DFT results

Calculations on trigonal NiZn₂O₃ (#164) with hybrid DFT (HSE06) yield a volume of the conventional unit cell of 57.30 Å³ and a number of atoms in the cell of 6.

With MACE-MPA-0 (machine-learned potential), we obtain for rhombohedral Ga₃Al₂Sb₃Bi₂ (#160) a volume of the conventional unit cell (hexagonal axes, 30 atoms) of 935.3 Å³.